We ran HSE06 on Ga3Al2BAs6 in Cm and found that its conventional cell volume is 508.7 Å³ and its number of atoms in the cell is 24.
We ran SevenNet-l3i5 (machine-learned potential) on NiAgCu12Ge2 in Imm2 and found that its volume of the conventional unit cell is 401.7 Å³, its number of formula units Z is 2 and its volume per atom is 12.55 Å³.
When ZrRuN2 in R-3m is calculated with BLYP, the cell volume V (hexagonal axes) is 135.1 Å³, the number of atoms in the cell is 12 and the volume per atom is 11.26 Å³.
We ran r2SCAN+rVV10 on CaMg4Pd2 in P42/mnm and found that its unit-cell volume is 291.3 Å³ and its number of atoms in the cell is 14.
When Ag2Te2S in C2/m is calculated with PET-OMat-S (machine-learned potential), the volume of the unit cell (Z = 4) is 558.7 Å³.
When AlSeCl in Pmmn is calculated with rev-vdW-DF2, the unit cell volume is 130.2 Å³, the number of atoms in the cell is 6 and the volume per atom is 21.70 Å³.
We ran PBE+U on Gd2Zr3Ge3 in Amm2 and found that its unit-cell volume (Z = 4) is 708.5 Å³.
We ran r2SCAN+rVV10 on orthorhombic strontium zirconium oxide in Pnma and found that its unit cell volume (20 atoms) is 275.4 Å³ and its volume per atom is 13.77 Å³.
When Zr7ZnP8 in Fm-3m is calculated with r²SCAN, the unit-cell volume is 1182 Å³ and the number of atoms in the cell is 64.
When Ca4AsS2Cl in I4/mmm is calculated with MACE-MPA-0 (machine-learned potential), the volume of the unit cell is 397.5 Å³, the number of formula units Z is 2 and the volume per atom is 24.84 Å³.
When CaCdMg4Cu4 in P-1 is calculated with PET-OMat-S (machine-learned potential), the volume of the unit cell is 193.9 Å³, the number of atoms in the cell is 10 and the volume per atom is 19.39 Å³.
When TlZnInBr4 in P21/m is calculated with r2SCAN+rVV10, the volume of the conventional unit cell (14 atoms) is 441.1 Å³.
We ran r²SCAN on MgWMoN4 in P2/m and found that its volume of the conventional unit cell (Z = 2) is 134.3 Å³.
When Al8C3Si2Ge in Cm is calculated with PBE, the unit cell volume is 449.8 Å³ and the number of formula units Z is 2.
We ran r²SCAN on Mn6NiPdN2 in P4/mmm and found that its conventional cell volume (10 atoms) is 121.4 Å³ and its volume per atom is 12.14 Å³.
When In3Al2N4Sb in R3m is calculated with LDA, the cell volume V (hexagonal axes) is 486.9 Å³ and the number of formula units Z is 3.
We ran r2SCAN+rVV10 on In2TeSe4 in I4/m and found that its unit cell volume (14 atoms) is 398.9 Å³.
We ran PET-OMat-S (machine-learned potential) on Mn5Fe4Ni in P4/mmm and found that its unit cell volume is 113.4 Å³ and its number of formula units Z is 1.
We ran LDA on CSiGe2 in Pmm2 and found that its conventional cell volume (4 atoms) is 62.14 Å³.
When TiS in P63/mmc is calculated with AM05+SOC, the unit cell volume (4 atoms) is 56.96 Å³ and the volume per atom is 14.24 Å³.
We ran rigid-ion Morse (force field) on Ba2SrTi3O9 in Pm (remark: doubtful) and found that its cell volume V (Z = 1) is 188.6 Å³.
We ran PET-MAD-S 1.6+D3(BJ) (machine-learned potential) on BiSeBr in P21/m and found that its cell volume V (Z = 2) is 190.4 Å³.
When Cu2Hf2O5 in C2/m is calculated with r²SCAN, the volume of the unit cell (Z = 2) is 247.1 Å³.
We ran r²SCAN on CoP2 in P21/c and found that its volume of the conventional unit cell (12 atoms) is 155.2 Å³.